r2SCAN meta-GGA predicts that a (110)-oriented surface of Cr5B3 (I4/mcm, No. 140) (spin-unpolarized) has a surface energy of 3.88 J/m2.

MACE-MPA-0+D3(BJ) (machine-learned potential) predicts that NbOBrI2 (C2/m, No. 12) (under biaxial strain of -0.5% in the (010) plane) has a volume of 29.3 Å³/atom.

r2SCAN with spin–orbit coupling predicts that free carriers (electrons) in Hf2Pd2AlBi (I-42d, No. 122) (remark: The undoped crystal's own electrons and holes change the coefficient by 10 μV/K or more up to 10¹⁹ per cm³ at 600 K and up to 10²⁰ at 900 K, and the second set's often at heavier doping and lower temperature too. Those values hang on the gap, and on giving electrons and holes the same relaxation time. HSE06 gives these bands a gap of 0.56 eV) has a highest power factor over relaxation time (with a coefficient of at least 100 microvolt per K, 300 K) of 10 ×10¹⁰ W/(m K² s).

r2SCAN+rVV10 predicts that C10H16BrCuN4S2 (C2/c, No. 15) has an electron mass (along [10−1]) of 0.70 m_e, an electron mass (along b) of 7.5 m_e and an electron mass (at 25° from [101]) of 26 m_e.

r2SCAN meta-GGA gives YHfNi2 (P4/mmm) a formation energy of -0.38 eV/atom.

r2SCAN meta-GGA predicts that SrCo3P2 (C2/m, No. 12) has a formation energy of -0.60 eV/atom.

r2SCAN with HSE06 band edges predicts that Pd3Rh on amorphous HfO2 (remark: a learned potential made the glass; doubtful) has a hole barrier of 2.922 eV.

r2SCAN+rVV10 predicts that Tl5AcSe4 (C2/m) has an electrons per atom (filled shells, Se 4p) of 4.5 and a band centre from the valence band top (filled shells, Se 4p) of -1.83 eV.